DFT results

Calculations on the Ca<sub>Zr</sub>–Ga<sub>Zr</sub> pair in monoclinic zirconium dioxide with r2SCAN (remark: the host may rearrange around Ca_Zr–Ga_Zr(0); the host may rearrange around Ca_Zr(0); a level of Ca_Zr–Ga_Zr may be missing) yield a complex binding energy (Ca<sub>Zr</sub><sup>0</sup> + Ga<sub>Zr</sub><sup>0</sup> ⇌ (Ca<sub>Zr</sub>-Ga<sub>Zr</sub>)<sup>0</sup>, isolated defects minus complex) of 1.00 eV. With r2SCAN+U, we obtain for ZnNi4O5 (space group C2/m) an E<sub>form</sub> of -1.3 eV/atom. Calculations on ZnCoPdO4 (space group Imma) with r2SCAN+U yield a Zn–O nearest-neighbor distance of 1.94 Å, a Pd–O nearest-neighbor distance of 2.01 Å and a Co–O nearest-neighbor distance of 2.03 Å. With r2SCAN, we obtain for Sn<sub>3</sub>Rh<sub>4</sub>ScLa<sub>2</sub> (space group P-4m2, tetragonal) an EFG tensor eigenvalue V<sub>zz</sub> for La of 5.13 ×10²¹ V/m², a lanthanum electric field gradient (EFG) asymmetry parameter of 0.70, a magnitude of C<sub>Q</sub>(La) of 25.5 MHz, a highest nuclear quadrupole resonance frequency of lanthanum of 5.19 MHz, an EFG tensor eigenvalue V<sub>zz</sub> for Sc of 2.76 ×10²¹ V/m² and a scandium electric field gradient (EFG) asymmetry parameter of 0.00. Calculations on p-type carriers in InMg<sub>2</sub>SbO<sub>6</sub> (space group R3, rhombohedral) with HSE06 + SOC yield a max. power factor/τ (T = 300 K) of 29 ×10¹⁰ W/(m K² s), a max. power factor/τ (T = 600 K) of 31 ×10¹⁰ W/(m K² s) and a max. power factor/τ (T = 900 K) of 29 ×10¹⁰ W/(m K² s). With r2SCAN, we obtain for olivine-type HoNaGeO<sub>4</sub> (remark: without LO-TO splitting) a maximum zone-center phonon frequency (no LO-TO splitting) of 844 cm⁻¹. With r2SCAN+rVV10, we obtain for SrH<sub>2</sub>(100) (Pnma) with a Nb<sub>5</sub>Ge<sub>3</sub>(110) (I4/mcm) overlayer a shortest distance across the interface of 1.92 Å and an interface dipole potential of 1.27 eV. Calculations on fluorine (space group P6<sub>3</sub>/m, hexagonal) (at 2 GPa) with GW (G₀W₀@PBEsol) yield a computed bandgap energy of 10.3 eV. Calculations on CdNi<sub>4</sub>Er (space group F-43m, cubic) with r2SCAN yield a temperature coefficient of resistance (TCR) at 300 K of 0.37 % per K, an electrical resistivity at 77 K of 1.7 uOhm cm, a resistivity of a 8 nm nanowire along the most favorable of the three axes at 300 K of 31 uOhm cm, a current-weighted MFP at 300 K of 11 nm, a Drude momentum relaxation time at 300 K of 29 fs and a carrier thermal conductivity at 300 K according to the Wiedemann–Franz law of 61 W/(m K). With r2SCAN, we obtain for In<sub>2</sub>AgCa (space group Cmcm, orthorhombic) an Ag 4d PDOS per atom integrated over occupied states of 9.8, a silver 4d band centre (filled states only, Fermi level at zero) of -5.36 eV, an In 5s PDOS per atom integrated over occupied states of 1.3, an indium 5s band centre (filled states only, Fermi level at zero) of -5.70 eV, an In 5p PDOS per atom integrated over occupied states of 2.6 and an indium 5p band centre (filled states only, Fermi level at zero) of -2.59 eV. Calculations on Zn<sub>2</sub>Ag<sub>2</sub>Ba (space group P-1, triclinic) with r2SCAN yield an ω<sub>p</sub> of 3.66 eV, a v<sub>F</sub>,rms of 5.05 ×10⁵ m/s, a resistivity–mean free path product (ρλ) of 20.4 ×10⁻¹⁶ Ω m², an ω<sub>p</sub>,min of 3.23 eV, a largest principal plasma frequency of 4.09 eV and a ρλ product along the best axis of 17.2 ×10⁻¹⁶ Ω m². With r2SCAN and r2SCAN+rVV10, we obtain for InCdBr<sub>3</sub> (space group Pnma, orthorhombic) an ε<sub>s</sub> of 24. Calculations on iron(II) hydrazinium sulfate (space group P-1, triclinic) with r2SCAN+U+rVV10 yield a √⟨u_a²⟩ of Fe at 298 K of 0.100 Å, a root-mean-square displacement of iron atoms along b at 298 K of 0.107 Å, a √⟨u_a²⟩ of N at 298 K of 0.117 Å and a root-mean-square displacement of nitrogen atoms along b at 298 K of 0.120 Å. Calculations on AuAgI<sub>2</sub>Cl<sub>2</sub> (space group C2/c, monoclinic) with r2SCAN+rVV10 yield an Au–Cl nearest-neighbor distance of 2.32 Å, an Au–I nearest-neighbor distance of 2.67 Å and an Ag–Cl nearest-neighbor distance of 2.72 Å. Calculations on Pd<sub>3</sub>CaBa<sub>2</sub>O<sub>6</sub> (space group Fmmm, orthorhombic) with HSE06 yield a computed bandgap energy of 3.0 eV. Calculations on MnLaOTe<sub>2</sub> (space group C2/m, monoclinic) with r2SCAN (remark: without LO-TO splitting) yield a maximum zone-center phonon frequency (no LO-TO splitting) of 393 cm⁻¹. With r2SCAN, we obtain for Hf3TiO8 (space group P-1) a per-axis rms displacement of Hf atoms from equilibrium at 0 K of 0.027 Å, a per-axis rms displacement of Ti atoms from equilibrium at 0 K of 0.039 Å and a per-axis rms displacement of O atoms from equilibrium at 0 K of 0.053 Å. With PET-OMat-S (machine-learned potential), we obtain for BiCo<sub>4</sub>In<sub>4</sub>Sb<sub>3</sub> (space group P-43m, cubic) (+2% uniaxial strain along [110]) a frequency of the lowest Γ-point optical mode (negative values denote imaginary frequencies) of 54.05 cm⁻¹. With r2SCAN+rVV10, we obtain for Mg<sub>2</sub>KCsP<sub>2</sub> (space group P4mm, tetragonal) an EFG tensor eigenvalue V<sub>zz</sub> for Cs of -3.29 ×10²¹ V/m², a cesium electric field gradient (EFG) asymmetry parameter of 0.00, a magnitude of C<sub>Q</sub>(Cs) of 0.273 MHz, a highest nuclear quadrupole resonance frequency of cesium of 0.058 MHz, an EFG tensor eigenvalue V<sub>zz</sub> for K of 1.76 ×10²¹ V/m² and a potassium electric field gradient (EFG) asymmetry parameter of 0.00. With r2SCAN+rVV10, we obtain for monoclinic Rb$_{3}$KAu$_{2}$As$_{2}$ (space group Pm, no. 6) a modulus of rigidity of 10.0 GPa, a Young's modulus of elasticity of 26.2 GPa, a Poisson's ratio σ of 0.31, a ρ<sub>calc</sub> of 5.61 g/cm³, a bulk modulus (K) of 22.3 GPa and an A^U of 2.0. With r2SCAN+rVV10, we obtain for ZrPdTe<sub>3</sub> (space group P2<sub>1</sub>/m, monoclinic) an absorption cross section per unit volume of a small sphere in water from 400 to 700 nm of 18 μm²/μm³ and an absorption cross section per unit volume of a small sphere in water from 700 to 1350 nm of 9.6 μm²/μm³. Calculations on Ag<sub>2</sub>Ca<sub>3</sub>Ge (space group P-3m1, trigonal) with r2SCAN yield an ε<sub>1</sub> at 633 nm of -5.4 and an imaginary part of the dielectric function at 633 nm of 11. Calculations on Ag<sub>4</sub>OF<sub>3</sub> (space group C2/m, monoclinic) with r2SCAN yield an Ag 4d partial density of states at the Fermi level per eV per Ag atom of 0.33, an O 2p partial density of states at the Fermi level per eV per O atom of 0.90 and a F 2p partial density of states at the Fermi level per eV per F atom of 0.093. With r2SCAN + SOC, we obtain for holes in Ba2LuBiO6 (space group R-3) a max. power factor/τ (T = 300 K) of 40 ×10¹⁰ W/(m K² s), a max. power factor/τ (T = 600 K) of 59 ×10¹⁰ W/(m K² s) and a max. power factor/τ (T = 900 K) of 59 ×10¹⁰ W/(m K² s). Calculations on NiCuBaF<sub>6</sub> (space group C2, monoclinic) with LDA yield a net magnetization of 0.3 μ_B/atom. Calculations on Hf<sub>3</sub>Mn<sub>2</sub>S<sub>8</sub> (space group C2/m, monoclinic) (at 600 K) with r2SCAN yield an a-axis lattice thermal conductivity of a single 100 nm grain of 0.93 W/(m K), a lattice thermal conductivity along the b axis within a single 100 nm grain of 1.4 W/(m K) and a phonon thermal conductivity in the c direction inside one 100 nm grain of 1.5 W/(m K). With r2SCAN, we obtain for LaPdAuAl2 (space group P4/nmm) an imaginary part of the dielectric constant due to interband transitions at 0.5 eV of 80, an imaginary part of the dielectric constant due to interband transitions at 0.75 eV of 42, an imaginary part of the dielectric constant due to interband transitions at 1 eV of 31, an imaginary part of the dielectric constant due to interband transitions at 1.25 eV of 23, an imaginary part of the dielectric constant due to interband transitions at 1.5 eV of 17 and an imaginary part of the dielectric constant due to interband transitions at 2 eV of 13. With r2SCAN+rVV10, we obtain for Bi<sub>3</sub>ZrLa (space group Pbcm, orthorhombic) a bismuth 6s band centre (filled states only, Fermi level at zero) of -10.75 eV, a Bi 6p PDOS per atom integrated over occupied states of 3.4 and a bismuth 6p band centre (filled states only, Fermi level at zero) of -2.34 eV. Calculations on NpAuKSe<sub>3</sub> (space group Cmcm, orthorhombic) with HSE06 yield a computed bandgap energy of 1.4 eV. With r2SCAN+rVV10, we obtain for I4/mmm In(110) on F-43m GaP(110), fit 2 a shortest distance across the interface of 2.56 Å and an interface dipole potential of -0.825 eV. Calculations on a neutral Mg vacancy in MgNbPd6 (space group P4/mmm) (32-atom cell) with HSE06 yield a density of states within about 0.4 eV of the Fermi energy of 0.418 states/eV per atom. Calculations on V<sub>Zn</sub> in zinc hexafluorostannate (space group R-3, rhombohedral) with r2SCAN with HSE06 band edges yield a PL FWHM (300 K, electron capture, initial charge -1) of 0.84 eV.